WPd₃ (space group Fmmm) by DFT (r2SCAN) -> cell volume V 237.4 Å³, number of atoms in the cell 16
ZrMoWO8 (space group P3m1) by PET-OMat-S+D3(BJ) (machine-learned potential) -> cell volume V (11 atoms) 186.0 Å³
Sc₅Rh₂In₄ (space group Pbam) by DFT (r2SCAN) -> cell volume V (Z = 2) 450.3 Å³
SnGeSi₄N₈ (space group Pm) by PET-OMat-S (machine-learned potential) -> cell volume V 166.4 Å³, number of formula units Z 1
carbon dioxide (CO₂) (space group C2/m) by r²SCAN+rVV10 -> cell volume V 722.2 Å³, number of atoms in the cell 72
MnCrSe2Br (space group Pnma) by r²SCAN+rVV10 -> cell volume V (20 atoms) 438.8 Å³
BaGa₄ (space group I4/mmm) by r²SCAN+rVV10 -> cell volume V (Z = 2) 219.9 Å³, volume per atom 21.99 Å³
Cu₂InAlO₄ (space group C2/m) by MACE-MPA-0+D3(BJ) (machine-learned potential) -> cell volume V 192.4 Å³, number of formula units Z 2, volume per atom 12.02 Å³
Ga₂Al₃P₄As (space group Imm2) by PET-OMAD-S (machine-learned potential) -> cell volume V 415.7 Å³, number of atoms in the cell 20
CuAl (space group P2/m) by DFT (r2SCAN) -> cell volume V 79.06 Å³, number of formula units Z 3
Pb₃HfSn₂S₉ (space group Cmmm) by PET-OMat-S (machine-learned potential) -> cell volume V 781.3 Å³, number of atoms in the cell 30
PtCuAg₂ (space group P4mm) by DFT (r2SCAN) -> cell volume V (4 atoms) 61.02 Å³
HfZr (space group Pm-3m) by SevenNet-l3i5 (machine-learned potential) -> cell volume V (2 atoms) 45.30 Å³
Pb3Zr2SnO9 (space group Pm) by DFT (r2SCAN) -> cell volume V (Z = 1) 216.3 Å³, volume per atom 14.42 Å³
P₂Se (space group P2₁/m) by DFT (LDA) -> cell volume V (6 atoms) 117.8 Å³
CaFeP2O7 (space group P21/c) by r²SCAN+U -> cell volume V 535.5 Å³, number of atoms in the cell 44
Th₂B₃S₂ (space group I4/mmm) by DFT (r2SCAN) -> cell volume V 481.9 Å³, number of formula units Z 4
ZrCoP₂ (space group P4/nmm) by DFT (r2SCAN) -> cell volume V 115.7 Å³, number of atoms in the cell 8, volume per atom 14.46 Å³
Ru₂CoCuAl₂ (space group P4/mmm) by DFT-PBEsol -> cell volume V (Z = 1) 74.12 Å³, volume per atom 12.35 Å³
KSe8 (space group I-4m2) by SevenNet-0 (machine-learned potential) -> cell volume V 651.9 Å³, number of atoms in the cell 18
BaSrHf₃O₈ (space group Cm) by DFT (r2SCAN) -> cell volume V 410.0 Å³, number of atoms in the cell 26, volume per atom 15.77 Å³
HfTaCr (space group Imma) by hybrid DFT (HSE06) -> cell volume V (12 atoms) 206.0 Å³
zinc titanium nitride (ZnTiN₂) (space group Pmc2₁) by r²SCAN+rVV10 -> cell volume V 190.6 Å³, number of atoms in the cell 16
RuIn₃ (space group P4₂/mnm) by SevenNet-l3i5 (machine-learned potential) -> cell volume V 370.9 Å³, number of formula units Z 4